Calculated properties

Tl2CdO2Cl4 (Cm); r2SCAN+rVV10; cell volume 389.7 Å³; number of formula units Z 2; volume per atom 21.65 Å³
K2TlTaS4 (#36); r2SCAN+rVV10; cell volume 905.6 Å³; number of atoms in the cell 32
antiperovskite La3InO (#221); optB86b-vdW; cell volume 128.1 Å³; number of formula units Z 1
cubic antiperovskite Li3OCl; DFT-PBE; cell volume (Z = 1) 58.65 Å³; volume per atom 11.73 Å³
YZrZn3 (#63); DFT (r2SCAN); cell volume (20 atoms) 388.6 Å³
Cs2ClBr (#166); PET-OMat-S+D3(BJ) (machine-learned potential); cell volume (hexagonal axes) 542.3 Å³; number of formula units Z 3
DyFe6Al6 (#71); DFT-PBE; cell volume 365.8 Å³; number of formula units Z 2
AgBiS2 (R-3m); PW91; cell volume (hexagonal axes, Z = 3) 270.2 Å³; volume per atom 22.52 Å³